We ran DFT-r2SCAN on DyYb in P-6m2 and found that its volume is 32.6 Å³ per atom.